Calculations on Be3ZnTe4 (#31) with HSE06+D3 yield a theoretical electronic band gap of 2.47 eV.
Calculations on orthorhombic PtSi(100) on top of tetragonal Zr5Te4(110) with r2SCAN+rVV10 yield a work of separation W_sep of 1.48 J m-2, a minimum atom–atom distance between film and substrate of 2.58 angstrom and a contact potential difference (CPD) of 1.52 eV.
With r2SCAN+rVV10 shifted to the HSE06 gap, we obtain for DySm3Tl4S8 (#166) (remark: 4f levels left out) a theoretical excess of the optical onset over the energy gap of 0.94 eV, a direct absorption onset at α = 10 μm⁻¹ of 3.76 eV, a direct contribution to the absorption coefficient at 589 nm of 0.00 per μm and a η_max of an ideal 0.5 μm thick solar cell (direct transitions only) of 2.7 %.
With MACE-MPA-0 (machine-learned potential), we obtain for Zn4Hg3Te7 (#160) ((0001) in-plane biaxial strain of -3%) an E_strained − E_unstrained of 15.55 meV per atom and an average in-plane stress (σ_xx + σ_yy)/2 (tensile > 0) of -2.628 GPa.
Calculations on Zn15Cu2Sr2 (#166) with r2SCAN yield an unscreened Drude plasma energy of 4.79 eV, a lowest bare plasma energy over all polarisations of 4.34 eV, a ħω of the lowest plasmon of 11.90 eV, a −ε_1/ε_2 at 633 nm of 0.62, a solar absorptance α_s (opaque) of 26 % and a VLT (10 nm film) of 19 %.
With r2SCAN, we obtain for chalcopyrite SnBeAs2 (remark: signs depend on the cell's orientation) a piezoelectric modulus e14 of -0.07 C m⁻² and a piezoelectric modulus e36 of -0.07 C m⁻².
Calculations on Ag2Te2O7 (#74) with r2SCAN yield a net magnetic moment μ of 0.00 μ_B/atom.
With r2SCAN+rVV10, we obtain for Na4Ge2Te5 (P-1) a CBM effective mass of 0.88 m_0.
With r2SCAN, we obtain for InIr5Sc2B2 (#127) an imaginary part of the dielectric constant due to interband transitions at 0.5 eV of 42, an imaginary part of the dielectric constant due to interband transitions at 0.75 eV of 24, an imaginary part of the dielectric constant due to interband transitions at 1 eV of 19, an imaginary part of the dielectric constant due to interband transitions at 1.25 eV of 23, an imaginary part of the dielectric constant due to interband transitions at 1.5 eV of 23 and an imaginary part of the dielectric constant due to interband transitions at 2 eV of 22.
With PBEsol, we obtain for PtHf2 (#227) a theoretical gap between the highest occupied and lowest unoccupied levels of 0.000 eV.
Calculations on C8H16Ag2N8Pt (P-1) with r2SCAN+rVV10 yield a mean Ag Bader volume of 25.0 Å^3, a mean Pt Bader volume of 19.3 Å^3, a mean C Bader volume of 10.1 Å^3, a mean N Bader volume of 16.6 Å^3 and a mean H Bader volume of 4.7 Å^3.
With r2SCAN+rVV10 shifted to the HSE06 gap, we obtain for Ag2CaF12 (#115) a long-wavelength refractive index of 1.94, an ε_inf of 3.77, a refractive index at a wavelength of 589 nm of 2.08, an optical anisotropy Δn in the long-wavelength limit of 0.008, a birefringence at 589 nm of 0.033 and an Abbe number of 8.2.